Computed values

Within HSE06, RbCl2F (Cm) is found to have a unit cell volume of 262.9 Å³ and a number of atoms in the cell of 8.

Within r²SCAN, Ta3Al (Cmcm) is found to have a unit cell volume of 277.4 Å³ and a number of formula units Z of 4.

CaO2 (Pnma) was studied in r²SCAN, where its unit cell volume equals 152.0 Å³ and its number of formula units Z equals 4.

Within r²SCAN, ZrTc2 (Fd-3m) is found to have a unit cell volume of 408.0 Å³ and a number of formula units Z of 8.

Re3ON (R-3m) was studied in r²SCAN, where its unit cell volume (hexagonal axes) equals 355.8 Å³ and its number of atoms in the cell equals 30.

Within HSE06, SrGa2S4 (Fddd) is found to have a unit cell volume of 5347 Å³, a number of formula units Z of 32 and a volume per atom of 23.87 Å³.

Within HSE06+D3, GeSeS (P21/c) is found to have a unit cell volume of 1280 Å³ and a number of formula units Z of 16.

Within PET-OMat-S (machine-learned potential), monoclinic Cu2GeS3 (Cc) is found to have a unit cell volume of 450.6 Å³, a number of atoms in the cell of 24 and a volume per atom of 18.78 Å³.